Computed values

amorphous aluminum silicon barium strontium oxide (Al₀.₆₇Si₀.₁₆Ba₀.₁₂Sr₀.₀₅O₁.₄₉₅); r2SCAN+rVV10 (remark: a learned potential made the glass); vibrational specific heat (harmonic, T = 500 K) 0.773 kJ/(kg K); vibrational specific heat (harmonic, T = 600 K) 0.813 kJ/(kg K)
amorphous (Al₀.₇₇Y₀.₂₃)₂O₃; r2SCAN+rVV10 (remark: a learned potential made the glass); vibrational specific heat (harmonic, T = 500 K) 0.813 kJ/(kg K); vibrational specific heat (harmonic, T = 600 K) 0.851 kJ/(kg K)
amorphous Si₃₀.₄Y₈.₉Al₃O₁₆.₂N₄₁.₆; r2SCAN+rVV10 (remark: a learned potential made the glass); vibrational specific heat (harmonic, T = 100 K) 0.184 kJ/(kg K); vibrational specific heat (harmonic, T = 150 K) 0.308 kJ/(kg K); vibrational specific heat (harmonic, T = 200 K) 0.418 kJ/(kg K); vibrational specific heat (harmonic, T = 250 K) 0.512 kJ/(kg K); vibrational specific heat (harmonic, T = 300 K) 0.590 kJ/(kg K); vibrational specific heat (harmonic, T = 400 K) 0.704 kJ/(kg K)
amorphous hafnium lutetium oxide (Hf₀.₇₃Lu₀.₂₇O₁.₈₆₅); r2SCAN+rVV10 (remark: a learned potential made the glass); vibrational specific heat (harmonic, T = 500 K) 0.310 kJ/(kg K); vibrational specific heat (harmonic, T = 600 K) 0.320 kJ/(kg K)
amorphous Sb32Ge7Se61; r2SCAN+rVV10 (remark: a learned potential made the glass); vibrational specific heat (harmonic, T = 100 K) 0.202 kJ/(kg K); vibrational specific heat (harmonic, T = 150 K) 0.234 kJ/(kg K); vibrational specific heat (harmonic, T = 200 K) 0.248 kJ/(kg K); vibrational specific heat (harmonic, T = 250 K) 0.256 kJ/(kg K); vibrational specific heat (harmonic, T = 300 K) 0.260 kJ/(kg K); vibrational specific heat (harmonic, T = 400 K) 0.264 kJ/(kg K)
amorphous Co-B-Fe (15 at.% B and 10 at.% Fe, balance Co); r2SCAN meta-GGA (remark: a learned potential made the glass); vibrational specific heat (harmonic, T = 500 K) 0.461 kJ/(kg K); vibrational specific heat (harmonic, T = 600 K) 0.468 kJ/(kg K)
amorphous Sb36Ge10Te54; r2SCAN+rVV10 (remark: a learned potential made the glass); vibrational specific heat (harmonic, T = 500 K) 0.206 kJ/(kg K); vibrational specific heat (harmonic, T = 600 K) 0.207 kJ/(kg K)
amorphous titanium aluminum oxide (Ti₀.₆Al₀.₄O₁.₈); r2SCAN+rVV10 (remark: a learned potential made the glass); vibrational specific heat (harmonic, T = 500 K) 0.878 kJ/(kg K); vibrational specific heat (harmonic, T = 600 K) 0.917 kJ/(kg K)
amorphous Al70Hf22Si8 oxynitride with 34% N; r2SCAN+rVV10 (remark: a learned potential made the glass); vibrational specific heat (harmonic, T = 500 K) 0.613 kJ/(kg K); vibrational specific heat (harmonic, T = 600 K) 0.644 kJ/(kg K)
amorphous Fe-Si-Ta-P (16 at.% Si, 10 at.% Ta and 5 at.% P, balance Fe); r2SCAN meta-GGA (remark: a learned potential made the glass); vibrational specific heat (harmonic, T = 100 K) 0.208 kJ/(kg K); vibrational specific heat (harmonic, T = 150 K) 0.285 kJ/(kg K); vibrational specific heat (harmonic, T = 200 K) 0.327 kJ/(kg K); vibrational specific heat (harmonic, T = 250 K) 0.352 kJ/(kg K); vibrational specific heat (harmonic, T = 300 K) 0.366 kJ/(kg K); vibrational specific heat (harmonic, T = 400 K) 0.382 kJ/(kg K)
amorphous S-Ge-Se (37 at.% Ge and 13 at.% Se, balance S); r2SCAN+rVV10 (remark: a learned potential made the glass); vibrational specific heat (harmonic, T = 100 K) 0.257 kJ/(kg K); vibrational specific heat (harmonic, T = 150 K) 0.332 kJ/(kg K); vibrational specific heat (harmonic, T = 200 K) 0.378 kJ/(kg K); vibrational specific heat (harmonic, T = 250 K) 0.405 kJ/(kg K); vibrational specific heat (harmonic, T = 300 K) 0.422 kJ/(kg K); vibrational specific heat (harmonic, T = 400 K) 0.441 kJ/(kg K)
amorphous Ti59La41 oxide; r2SCAN+rVV10 (remark: a learned potential made the glass); vibrational specific heat (harmonic, T = 500 K) 0.549 kJ/(kg K); vibrational specific heat (harmonic, T = 600 K) 0.566 kJ/(kg K)
amorphous Ga70Ge30 oxide; r2SCAN+rVV10 (remark: a learned potential made the glass); vibrational specific heat (harmonic, T = 100 K) 0.202 kJ/(kg K); vibrational specific heat (harmonic, T = 150 K) 0.304 kJ/(kg K); vibrational specific heat (harmonic, T = 200 K) 0.385 kJ/(kg K); vibrational specific heat (harmonic, T = 250 K) 0.447 kJ/(kg K); vibrational specific heat (harmonic, T = 300 K) 0.495 kJ/(kg K); vibrational specific heat (harmonic, T = 400 K) 0.558 kJ/(kg K)
amorphous tin magnesium silicon oxide (Sn₀.₆₆Mg₀.₂₅Si₀.₀₉O₁.₇₅); r2SCAN+rVV10 (remark: a learned potential made the glass); vibrational specific heat (harmonic, T = 100 K) 0.171 kJ/(kg K); vibrational specific heat (harmonic, T = 150 K) 0.265 kJ/(kg K); vibrational specific heat (harmonic, T = 200 K) 0.340 kJ/(kg K); vibrational specific heat (harmonic, T = 250 K) 0.396 kJ/(kg K); vibrational specific heat (harmonic, T = 300 K) 0.438 kJ/(kg K); vibrational specific heat (harmonic, T = 400 K) 0.493 kJ/(kg K)
amorphous Hf₂₁.₈Si₈.₅Y₆.₇O₄₇.₉N₁₅.₁; r2SCAN+rVV10 (remark: a learned potential made the glass); vibrational specific heat (harmonic, T = 500 K) 0.381 kJ/(kg K); vibrational specific heat (harmonic, T = 600 K) 0.396 kJ/(kg K)
amorphous Se-Ge-Te (26 at.% Ge and 5 at.% Te, balance Se); r2SCAN+rVV10 (remark: a learned potential made the glass); vibrational specific heat (harmonic, T = 100 K) 0.212 kJ/(kg K); vibrational specific heat (harmonic, T = 150 K) 0.254 kJ/(kg K); vibrational specific heat (harmonic, T = 200 K) 0.276 kJ/(kg K); vibrational specific heat (harmonic, T = 250 K) 0.288 kJ/(kg K); vibrational specific heat (harmonic, T = 300 K) 0.295 kJ/(kg K); vibrational specific heat (harmonic, T = 400 K) 0.303 kJ/(kg K)